First-principles data

At the r2SCAN+rVV10 level, the Pt2Si (100)/CaS (100) interface shows a shortest distance across the interface of 2.48 Å and an interfacial dipole energy of 2.21 eV.
At the r2SCAN+rVV10 level, the Ge (110)/CaP (10-10) interface shows an ideal work of separation (W_sep) of 1.70 J/m^2, a shortest distance across the interface of 2.48 Å and an interfacial dipole energy of 2.34 eV.
According to DFT-r2SCAN, YAg3Ga (space group Pmmn) has a small-sphere absorption in water over the 400–700 nm range of 19 μm²/μm³ and a small-sphere absorption in water over the 700–1350 nm range of 6.6 μm²/μm³.
According to PET-OMat-S (machine-learned potential), C15 NbCr2 (space group Fd-3m) (+2.4% [110] uniaxial strain) has a wavenumber of the lowest-lying optical phonon at the Brillouin zone centre (negative if imaginary) of 180.6 cm-1.